First-principles data

Calculations on the Pd-Au compound Pd3Au [Cmmm, orthorhombic] with RPA@r2SCAN yield a formation enthalpy of -0.04 eV/atom. With r2SCAN+rVV10 with HSE06 band edges, we obtain for V_Te in barium aluminum telluride (BaAl2Te4) [P4/nbm, tetragonal] (remark: further charges may be stable) an E(0/2+) - E_VBM of 0.81 eV and an E_CBM - E(0/2+) of 1.44 eV. With a learned potential, on a structure that the potential relaxed and DFT didn't, we obtain for Al4SiS3 [P-3m1] a MLIP-relaxed volume (no DFT relaxation) of 21.58 Å³ per atom, a ΔE_f with both energy and relaxation from an ML potential instead of DFT of -0.669 eV/atom and a MLP-predicted formation energy with respect to competing phases for a structure relaxed by the MLP only, without DFT of 158 meV per atom. Calculations on silver mercury indium telluride (Ag3Hg2In3Te8) [P-4, tetragonal] with r2SCAN+rVV10 yield a B_0 of 44 GPa.